We ran DFT (r2SCAN) on FeNi (C2/m) and found that its E_form is -0.06 eV atom⁻¹.